Computed values

- La3Au3Sb4 (211) surface (I-43d, no. 220), Sb termination above La: r²SCAN+rVV10 WF 3.77 eV
- MoFe2B4 (Immm, no. 71), neutral missing boron atom (V(B)), site 4i at 0 0 0.43, B-rich: r²SCAN E_f (unrelaxed) 0.81 eV, ΔM_tot 0.6 Bohr magnetons
- Sc4Ir5In (P4/mmm, no. 123): r²SCAN imaginary part of the dielectric constant due to interband transitions at 0.5 eV 92, imaginary part of the dielectric constant due to interband transitions at 0.75 eV 89, imaginary part of the dielectric constant due to interband transitions at 1 eV 63, imaginary part of the dielectric constant due to interband transitions at 1.25 eV 33, imaginary part of the dielectric constant due to interband transitions at 1.5 eV 25, imaginary part of the dielectric constant due to interband transitions at 2 eV 15
- BaSm2PtO5 (P4/mbm, no. 127), platinum on the barium site (Pt(Ba)): r²SCAN with HSE06 band edges (remark: 4f levels left out) (−/2−) charge transition level above the VBM 2.14 eV, (−/2−) charge transition level below the CBM 1.76 eV